First-principles data

Calculations on Sn<sub>2</sub>PaK<sub>3</sub>Te<sub>6</sub> (C2/m) with r2SCAN + SOC yield a VB spin splitting of 0.00 meV, a valence-band linear Rashba/Dresselhaus spin-splitting coefficient of 0.00 eV Å, a conduction band spin-splitting energy of 0.00 meV and a conduction-band spin-splitting coefficient α of 0.00 eV Å.

With r2SCAN + SOC, we obtain for Sr2PdHfO6 (P21/c) a VB spin splitting of 0.00 meV, a valence-band linear Rashba/Dresselhaus spin-splitting coefficient of 0.00 eV Å, a conduction band spin-splitting energy of 0.00 meV and a conduction-band spin-splitting coefficient α of 0.00 eV Å.

Calculations on aluminum monosulfide (R-3m) with r2SCAN + SOC yield a VB spin splitting of 0.00 meV, a valence-band linear Rashba/Dresselhaus spin-splitting coefficient of 0.00 eV Å, a conduction band spin-splitting energy of 0.00 meV and a conduction-band spin-splitting coefficient α of 0.00 eV Å.

Calculations on NaLi3TiS4 (P-43m) with r2SCAN + SOC yield a VB spin splitting of 0.00 meV and a conduction band spin-splitting energy of 0.00 meV.

Calculations on ordered Na<sub>1.5</sub>Li<sub>0.5</sub>ThS<sub>3</sub> (C2/m) with r2SCAN + SOC yield a VB spin splitting of 0.00 meV, a valence-band linear Rashba/Dresselhaus spin-splitting coefficient of 0.00 eV Å, a conduction band spin-splitting energy of 0.00 meV and a conduction-band spin-splitting coefficient α of 0.00 eV Å.

Calculations on K<sub>4</sub>H<sub>3</sub>Cl (Cmmm) with r2SCAN + SOC yield a VB spin splitting of 0.00 meV, a valence-band linear Rashba/Dresselhaus spin-splitting coefficient of 0.00 eV Å, a conduction band spin-splitting energy of 0.00 meV and a conduction-band spin-splitting coefficient α of 0.00 eV Å.

Calculations on C<sub>26</sub>H<sub>22</sub>N<sub>4</sub>O<sub>10</sub>Zn<sub>2</sub> (P-1) with r2SCAN + SOC yield a VB spin splitting of 0.00 meV, a valence-band linear Rashba/Dresselhaus spin-splitting coefficient of 0.00 eV Å, a conduction band spin-splitting energy of 0.00 meV and a conduction-band spin-splitting coefficient α of 0.00 eV Å.

With r2SCAN + SOC, we obtain for strontium aluminate (P6<sub>3</sub>) a VB spin splitting of 0.00 meV and a conduction band spin-splitting energy of 0.00 meV.

With r2SCAN + SOC, we obtain for Li2CaTa2O7 (Pnma) a VB spin splitting of 0.00 meV, a valence-band linear Rashba/Dresselhaus spin-splitting coefficient of 0.00 eV Å, a conduction band spin-splitting energy of 0.00 meV and a conduction-band spin-splitting coefficient α of 0.00 eV Å.

Calculations on Cs4Rb3AgF8 (C2/m) with r2SCAN + SOC yield a VB spin splitting of 0.00 meV, a valence-band linear Rashba/Dresselhaus spin-splitting coefficient of 0.00 eV Å, a conduction band spin-splitting energy of 0.00 meV and a conduction-band spin-splitting coefficient α of 0.00 eV Å.

Calculations on K3TlSc2O6 (C2/m) with r2SCAN + SOC yield a VB spin splitting of 0.00 meV, a valence-band linear Rashba/Dresselhaus spin-splitting coefficient of 0.00 eV Å, a conduction band spin-splitting energy of 0.00 meV and a conduction-band spin-splitting coefficient α of 0.00 eV Å.

Calculations on Ca<sub>2</sub>B<sub>8</sub>O<sub>15</sub>H<sub>2</sub> (P-1) with r2SCAN + SOC yield a VB spin splitting of 0.00 meV, a valence-band linear Rashba/Dresselhaus spin-splitting coefficient of 0.00 eV Å, a conduction band spin-splitting energy of 0.00 meV and a conduction-band spin-splitting coefficient α of 0.00 eV Å.